| Crystal | Symmetry | Case | Method | Result |
|---|---|---|---|---|
| DyAgTl2 | I4/mmm | - | isotropic Eliashberg theory in r2SCAN | isotropic Migdal–Eliashberg critical temperature 0.4 K |
| NbTiTe | #129 | spin-orbit: if heavy | Eliashberg theory (on r2SCAN's linear response, with PBEsol's spin-orbit correction) | isotropic Migdal–Eliashberg critical temperature 2.0 K; T_c (anisotropic Eliashberg, r2SCAN, any SOC correction included) 2.6 K; electron-phonon coupling strength 0.56; ω_log (r2SCAN, with any SOC correction) 16.3 meV; linear specific heat coefficient γ_el (r2SCAN, incl. any SOC correction) 8.10 mJ/(mol K²); r2SCAN London penetration depth λ_L in the clean limit, including any SOC correction 78 nm |